Computed values

We ran HSE on triclinic AuGa<sub>24</sub>B<sub>7</sub>N<sub>32</sub> (space group P1, #1) (remark: the magnetic order is undecided) and found that its net magnetic moment is 2.00 μB per formula unit.
When orthorhombic Na<sub>3</sub>BiO<sub>4</sub> (space group Pmn2<sub>1</sub>, #31) is calculated with r²SCAN, the magnetic moment is 0.00 μB/formula unit.
We ran r²SCAN on rhombohedral Y<sub>5</sub>C (space group R-3m, #166) and found that its total spin moment is 0.00 μB per formula unit.
When orthorhombic Fe<sub>2</sub>CoNiB<sub>2</sub> (space group Pma2, #28) is calculated with GGA-PBE (remark: another spin order may be lower), the magnetic moment per formula unit is 5.09 μB.
We ran r²SCAN on Cs3IrO4 (space group Pnma) and found that its magnetic moment is 0.00 μB/formula unit.
When tetragonal distrontium iridium tetroxide (Sr<sub>2</sub>IrO<sub>4</sub>) (space group I4/mmm, #139) is calculated with r²SCAN, the net magnetic moment is 0.9 μB per formula unit.
When tetragonal Ti<sub>3</sub>Zn<sub>2</sub>Ge (space group P4/mmm, #123) is calculated with LDA (VWN), the net magnetic moment is 0.00 μB/formula unit.
We ran r²SCAN on FeAu3 (space group P4/mmm) and found that its total spin moment is 0.00 μB per formula unit.
We ran r²SCAN on monoclinic Ce<sub>4</sub>CS<sub>3</sub> (space group P2/c, #13) and found that its total spin moment is 0.00 μB/formula unit.
When tetragonal gadolinium oxyselenide (Gd<sub>2</sub>O<sub>2</sub>Se) (space group I4/mmm, #139) is calculated with GGA-PBEsol (remark: other calculations of this phase find no net moment), the net magnetic moment is 14.0 μB/formula unit.
When SrCuFe2F8 (space group Cmmm) is calculated with vdW-DF2 (remark: another spin order may be lower), the total spin moment is 8.78 μB/formula unit.
We ran r2SCAN+U on monoclinic KLiV<sub>2</sub>Si<sub>4</sub>O<sub>12</sub> (space group C2/m, #12) and found that its total magnetic moment per formula unit is 0.00 μB.
We ran GGA-PBEsol on AlHf2TaO8 (space group I-42m) and found that its magnetic moment per formula unit is 0.00 μB.
When tetragonal Cs<sub>2</sub>ThRu<sub>4</sub>Si<sub>2</sub>P<sub>2</sub> (space group I4/mmm, #139) is calculated with r2SCAN+rVV10, the total magnetic moment is 0.00 μB/formula unit.
We ran r²SCAN on monoclinic Ti<sub>8</sub>Nb<sub>2</sub>Os (space group C2/m, #12) (remark: the magnetic order is undecided) and found that its magnetic moment is 0.00 μB/formula unit.
We ran GGA-PBEsol on tetragonal KCu<sub>5</sub>S<sub>4</sub> (space group P-4m2, #115) and found that its total spin moment is 0.00 μB per formula unit.
We ran r²SCAN on tetragonal Mg<sub>3</sub>WN<sub>4</sub> (space group I4/mmm, #139) and found that its total spin moment is 0.00 μB per formula unit.
When triclinic CdBr<sub>2</sub>Cl<sub>3</sub> (space group P1, #1) is calculated with r2SCAN+rVV10, the magnetic moment is 0.00 μB/formula unit.
We ran r²SCAN on tetragonal InAl<sub>8</sub> (space group I4/mmm, #139) and found that its total spin moment is 0.00 μB per formula unit.
When trigonal NaCeAu<sub>2</sub>P<sub>2</sub> (space group P-3m1, #164) is calculated with r²SCAN, the total magnetic moment per formula unit is 1.03 μ_B.
When tetragonal EuRh<sub>2</sub>Ge<sub>2</sub> (space group I4/mmm, #139) is calculated with HSEsol, the magnetic moment is 7.04 μB/formula unit.
We ran r²SCAN on tetragonal Li<sub>3</sub>CuO<sub>2</sub> (space group P4<sub>2</sub>/mcm, #132) and found that its total magnetic moment per formula unit is 0.00 μB.
We ran r2SCAN+U on honeycomb layered Na<sub>3</sub>Co<sub>2</sub>SbO<sub>6</sub> (remark: the magnetic order is undecided) and found that its net moment is 6.0 μB/formula unit.
When NaPbF3 (space group R3c) is calculated with r²SCAN, the net magnetic moment is 0.00 μB per formula unit.